{"compound": "SrBe₂(BO₃)(PO₄)", "space_group": "Pc", "method": "r²SCAN", "calculated direct band gap [eV]": 6.90}